According to r2SCAN meta-GGA, orthorhombic calcium gallate (CaGa2O4) (Pna2_1) has an upper-bound estimate of the polarization reversal barrier Eb of 64.6 meV atom⁻¹, an upper bound on the polar well depth of 58.8 meV atom⁻¹, an ideal polarisation reversal field (upper limit) of 238 MV/cm and an energy of the nonpolar reference structure relative to the polar phase of 58.8 meV atom⁻¹.
According to r2SCAN meta-GGA, tetragonal Y3Ge6N11 (P4bm) has an upper-bound estimate of the polarization reversal barrier Eb of 345 meV atom⁻¹, an ideal polarisation reversal field (upper limit) of 49.7 MV/cm and an energy of the nonpolar reference structure relative to the polar phase of 345 meV atom⁻¹.
According to r2SCAN meta-GGA, rhombohedral TaLi7O6 (R3) has an upper-bound estimate of the polarization reversal barrier Eb of 410 meV atom⁻¹, an upper bound on the polar well depth of 79.0 meV atom⁻¹, an ideal polarisation reversal field (upper limit) of 245 MV/cm and an energy of the nonpolar reference structure relative to the polar phase of 410 meV atom⁻¹.